DFT results

With r²SCAN+rVV10, we obtain for monoclinic La4 S1 Se2 Zn1 in P2/m, No. 10 a heat of formation of -1.78 eV/atom.
Calculations on cubic Co2 Mn1 Sn1 in Fm-3m, No. 225 with DFT-r2SCAN yield a one-dimensional rms displacement of Co atoms at 298 K of 0.066 Å, a one-dimensional rms displacement of Mn atoms at 298 K of 0.065 Å and a one-dimensional rms displacement of Sn atoms at 298 K of 0.062 Å.
With DFT-r2SCAN, we obtain for Rh7PtGa4 in P-1 a resistivity–mean free path product along the worst axis of 17.4 ×10⁻¹⁶ Ω m².
With HSE03, we obtain for tetragonal At3 Tl2 in I41/amd, No. 141 (remark: doubtful: the k-mesh, or the interpolation on it, may be too coarse) a N(E) within ~0.2 eV of EF of 0.061 states/eV per atom.
With DFT-r2SCAN, we obtain for cubic Hf1 Pd1 Rh1 Sc1 in F-43m, No. 216 an orbital-resolved DOS at EF for Sc 3d (eV⁻¹ per Sc atom) of 0.61, an orbital-resolved DOS at EF for Hf 5d (eV⁻¹ per Hf atom) of 0.90, an orbital-resolved DOS at EF for Rh 4d (eV⁻¹ per Rh atom) of 0.50 and an orbital-resolved DOS at EF for Pd 4d (eV⁻¹ per Pd atom) of 0.28.
With r²SCAN+rVV10 with HSE06 band edges, we obtain for Nb_Cu in orthorhombic Cu2 K1 Nb1 Se4 in Ama2, No. 40 (4b site (0.25, 0.39, 0.25), under growth conditions most favorable to the defect) a defect formation enthalpy with the Fermi energy at midgap of 2.51 eV.
Calculations on NbSeS in P-3m1 (P-3m1 order with 38% unlike pairs) with DFT (LDA) (remark: doubtful: it includes the strain energy of another functional's geometry) yield a heat of formation of -1.08 eV/atom.
Calculations on tetragonal ordered Hf3In0.75Ga0.25 in P4/mmm, No. 123 with r²SCAN+SOC yield a N(E) within ~0.4 eV of EF of 0.803 states/eV per atom.
With DFT-r2SCAN, we obtain for monoclinic Ir4 O15 Sr7 in P21, No. 4 an elastic modulus c44 of 48.2 GPa, an elastic modulus c55 of 61.5 GPa, an elastic modulus c66 of 58.7 GPa, an elastic modulus c15 of -21.5 GPa, an elastic modulus c25 of -0.6 GPa and an elastic modulus c35 of -25.3 GPa.
With DFT-r2SCAN, we obtain for tetragonal Ag1 Sb1 in I41/amd, No. 141 a volume per atom of 22.6 Å3/atom.
Calculations on trigonal Ag1 As2 La1 Zn1 in P3m1, No. 156 with DFT-HSE06 yield a theoretical Eg of 0.79 eV.
With HSE06 + spin-orbit coupling, we obtain for mobile electrons in tetragonal Ag1 Al1 Cd2 Te4 in I-42m, No. 121 a thermopower at 600 K for a doping level of 1e+18 cm⁻³ of -319 μV K⁻¹, a thermopower at 600 K for a doping level of 1e+19 cm⁻³ of -143 μV K⁻¹ and a thermopower at 600 K for a doping level of 1e+20 cm⁻³ of -47 μV K⁻¹.
Calculations on tetragonal Co4 Mn1 in I4/m, No. 87 with PBEsol+DMFT yield a largest paramagnetic-state d-shell local moment at long times of 2.977 μB and a highest instantaneous on-site magnetic moment of the d electrons of 3.317 μB.
Calculations on rhombohedral Rb3 Te8 Y3 Zr1 in R-3m, No. 166 with r²SCAN+rVV10 yield a shortest Zr–Te distance of 2.96 Å, a shortest Y–Te distance of 3.07 Å and a shortest Rb–Te distance of 3.60 Å.
With DFT-r2SCAN, we obtain for tetragonal Ga1 Mg1 Ni6 in P4/mmm, No. 123 a N(E) within ~0.2 eV of EF of 0.573 states/eV per atom, a near-EF spin polarization of -62.83 % and a largest single-site spin moment (m_max) of 0.522 μB.
Calculations on rhombohedral Al1 In2 Mn1 O6 in R3, No. 146 with r²SCAN-L yield a net spin moment of 0.40 Bohr magnetons per atom.
With DFT-r2SCAN, we obtain for BaMg2Ga2N4 in P4/m a theoretical direct gap Eg^dir of 2.16 eV.
With DFT-r2SCAN, we obtain for the (100) surface of Nb3Si in I-4 (ending in Nb over Si) a tensile surface stress τ averaged over in-plane directions of 3.1 N/m.
With DD-RSH-CAM, we obtain for La_Sr in cubic Co1 O6 Sr2 Ta1 in Fm-3m, No. 225 (remark: further charges may be stable) a (+/0) thermodynamic transition level above the valence band edge of 3.16 eV and a (+/0) thermodynamic transition level below the conduction band edge of 2.51 eV.
Calculations on triclinic Au1 Pd8 Si2 in P1, No. 1 with DFT-r2SCAN yield a theoretical band gap with SOC of 0.00 eV.
Calculations on orthorhombic Mg1 N3 Zr2 in Cmmm, No. 65 with DFT-r2SCAN yield a lowest plasma energy Ep over electric-field directions of 4.86 eV, a ratio of the second-largest to the largest principal plasma energy of 0.90, a flat-surface solar absorptance of 49 %, a visible light transmittance of a film 200 nm thick of 9 %, a quasi-static Q_LSPR (−ε1/ε2) at 555 nm of 0.00 and a reflectance at 555 nm of 11 %.
Calculations on trigonal Ge1 Si1 Ta1 in P3112, No. 151 (-2.4% axial strain along [0001] at fixed cross-section) with PET-OMAD-S (machine-learned potential) yield an E(ε) − E(0) of 10.67 meV per atom and a uniaxial tensile stress (negative in compression) of -9.823 GPa.
Calculations on Ta2Se3(10-1)/NaInSe2(11-20) with r²SCAN+rVV10 with HSE06 band edges (remark: this method failed a lab check: a barrier's change between two metals on one substrate) yield an electron Schottky barrier of 0.482 eV and a hole Schottky barrier of 1.30 eV.
Calculations on amorphous Si74Ta19Y7 oxynitride with 39% N with a learned potential yield a mass density ρm of 3.993 g/cm³, a number of atoms per unit volume of 74.723 atoms/nm³ and an average cation coordination number of 4.360.